DFT results

Compound  Symmetry  Functional  Remark  Result
zinc-blende beryllium selenide  F-43m, No. 216  HSE06  -  unit cell volume (Z = 4) 136.6 Å³
PtZrMg2  Cmcm, No. 63  r2SCAN  -  unit cell volume (Z = 4) 317.8 Å³; volume per atom 19.86 Å³
CrAlGa3  R-3m  PBEsol  -  unit cell volume (hexagonal axes, Z = 3) 262.1 Å³
LaSe2  C2/m  WC  -  unit cell volume (12 atoms) 342.9 Å³; volume per atom 28.57 Å³
CuYOSe  P4/nmm, No. 129  PET-OMat-S (machine-learned potential)  -  unit cell volume 132.5 Å³; number of atoms in the cell 8
CrMoTe6  Fm-3m, No. 225  PBE  -  unit cell volume (Z = 4) 1195 Å³
Y5C  R-3m, No. 166  MACE-MPA-0 (machine-learned potential)  -  unit cell volume (hexagonal axes, Z = 3) 499.8 Å³
Lu2O2Te  I4/mmm, No. 139  r2SCAN  -  unit cell volume 180.8 Å³; number of atoms in the cell 10
NiSr8  Fm-3m, No. 225  r2SCAN  -  unit cell volume 1799 Å³; number of atoms in the cell 36
SmNi2P2  I4/mmm  r2SCAN  -  unit cell volume 143.7 Å³; number of formula units Z 2
Mo3SnS5Te3  P3m1, No. 156  r2SCAN+D3(BJ)  -  unit cell volume 266.0 Å³; number of formula units Z 1; volume per atom 22.16 Å³
PtS  P42/mmc  GFN1-xTB (tight binding)  doubtful: it relaxed to a cell whose proportions differ from the given one's by over 8%  unit cell volume 74.54 Å³; number of atoms in the cell 4
Zn2Pb2STe3  R3m, No. 160  r2SCAN  -  unit cell volume (hexagonal axes) 806.7 Å³; number of atoms in the cell 24
NiPdGe  P4/nmm, No. 129  PBEsol  -  unit cell volume (6 atoms) 79.89 Å³
Hf6CsSi6Sb4Te2  Cmcm, No. 63  r2SCAN+rVV10  -  unit cell volume 1889 Å³; number of formula units Z 4; volume per atom 24.85 Å³
RhZnSr2O6  P21/c, No. 14  r2SCAN  -  unit cell volume (20 atoms) 245.0 Å³